When monoclinic CuZn5 in #8 is calculated with r2SCAN meta-GGA, the energy above hull is 5 meV/atom, the cohesive energy is 1.93 eV/atom, the states at Fermi level is 0.18 per eV per atom, the unenhanced Sommerfeld coefficient is 2.52 mJ/(mol K²) and the density is 8.04 g/cm³.